With DFT (r2SCAN), we obtain for Ba2Zr2Al7Bi in P-3m1 a volume of the unit cell (Z = 1) of 321.5 Å³.
Calculations on SnSi5 in P3m1, no. 156 with GFN1-xTB (tight binding) yield a volume of the unit cell of 140.4 Å³ and a number of atoms in the cell of 6.
With MACE-MPA-0 (machine-learned potential), we obtain for Sn2Zn2Se3Te in C2, no. 5 (remark: doubtful: it relaxed to a cell whose proportions differ from the given one's by over 8%) a volume of the unit cell of 461.7 Å³ and a number of formula units Z of 2.
With MACE-MPA-0 (machine-learned potential), we obtain for Ta3Nb5Pt2 in Amm2, no. 38 a volume of the unit cell of 353.0 Å³ and a number of formula units Z of 2.
With DFT (r2SCAN), we obtain for Nb2Rh2B3 in Pmm2, no. 25 a volume of the unit cell (7 atoms) of 80.99 Å³.
With DFT (r2SCAN), we obtain for Ca3TeSe2 in P2_1/m, no. 11 a volume of the unit cell of 338.0 Å³ and a number of atoms in the cell of 12.
Calculations on VTa2N3 in P-6m2, no. 187 with DFT-PBEsol yield a volume of the unit cell (Z = 1) of 59.94 Å³ and a volume per atom of 9.991 Å³.
Calculations on PbSiCSn in R3m, no. 160 with AM05 yield a volume of the unit cell (hexagonal axes, Z = 3) of 259.4 Å³.
Calculations on Ga2AlN2P in Imm2, no. 44 with DFT (r2SCAN) yield a volume of the unit cell of 164.9 Å³, a number of atoms in the cell of 12 and a volume per atom of 13.75 Å³.
With rVV10, we obtain for Rh in Fm-3m a volume of the unit cell (4 atoms) of 57.84 Å³ and a volume per atom of 14.46 Å³.
Calculations on TiCoAl5 in P4/mmm, no. 123 with DFT (r2SCAN) yield a volume of the unit cell (Z = 1) of 105.4 Å³.
Calculations on Ta2AlB in P6_3/mmc, no. 194 with DFT (r2SCAN) yield a volume of the unit cell of 120.2 Å³ and a number of atoms in the cell of 8.
Calculations on ReTe2 in P-3m1, no. 164 with DFT (LDA) yield a volume of the unit cell (Z = 1) of 70.77 Å³ and a volume per atom of 23.59 Å³.
With HSE06+D3, we obtain for GaI in Cmcm a volume of the unit cell of 235.4 Å³ and a number of atoms in the cell of 8.
Calculations on Ti4CuAu3 in Pmm2 with DFT (LDA) yield a volume of the unit cell (8 atoms) of 121.0 Å³.
Calculations on CaCuCl4 in I4/mcm, no. 140 with AM05 (remark: doubtful) yield a volume of the unit cell of 542.4 Å³, a number of formula units Z of 4 and a volume per atom of 22.60 Å³.